DFT results

HSE06 + SOC predicts that conduction electrons in InSiS₃ (C2/m, monoclinic) has a Seebeck coefficient at 900 K (doping 1e+18 per cm³) of -704 μV/K, a Seebeck coefficient at 900 K (doping 1e+19 per cm³) of -506 μV/K, a Seebeck coefficient at 900 K (doping 1e+20 per cm³) of -314 μV/K and a Seebeck coefficient at 900 K (doping 1e+21 per cm³) of -154 μV/K.
r2SCAN + SOC gives conduction electrons in TaS₄ (C2/c, monoclinic) (remark: The undoped crystal's own electrons and holes change the coefficient by 10 μV/K or more up to 10¹⁸ per cm³ at 600 K and up to 10¹⁹ at 900 K, and the second set's often at heavier doping and lower temperature too. Those values hang on the gap, and on giving electrons and holes the same relaxation time. r2SCAN usually makes a gap too narrow. HSE06 gives these bands a gap of 1.29 eV) a Seebeck coefficient at 900 K (doping 1e+18 per cm³) of -46 μV/K, a Seebeck coefficient at 900 K (doping 1e+19 per cm³) of -322 μV/K, a Seebeck coefficient at 900 K (doping 1e+20 per cm³) of -292 μV/K and a Seebeck coefficient at 900 K (doping 1e+21 per cm³) of -120 μV/K.
HSE06 + SOC predicts that holes in WMo₃Se₄S₄ (P3m1, trigonal) has a Seebeck coefficient at 900 K (doping 1e+18 per cm³) of 430 μV/K, a Seebeck coefficient at 900 K (doping 1e+19 per cm³) of 461 μV/K, a Seebeck coefficient at 900 K (doping 1e+20 per cm³) of 271 μV/K and a Seebeck coefficient at 900 K (doping 1e+21 per cm³) of 113 μV/K.
r2SCAN + SOC gives holes in SnBS₃ (P2₁/c, monoclinic) a Seebeck coefficient at 900 K (doping 1e+18 per cm³) of 786 μV/K, a Seebeck coefficient at 900 K (doping 1e+19 per cm³) of 588 μV/K, a Seebeck coefficient at 900 K (doping 1e+20 per cm³) of 390 μV/K and a Seebeck coefficient at 900 K (doping 1e+21 per cm³) of 195 μV/K.